According to r2SCAN meta-GGA, SrW$_{2}$O$_{7}$ (P$\bar{1}$) (spin-paired calculation) has a volume of 14 Å³ per atom.
At the r2SCAN meta-GGA level, V$_{6}$Ru$_{7}$ (R$\bar{3}$m) (-1.5% axial strain in the [0001] direction) shows a volume of 13 Å³ per atom.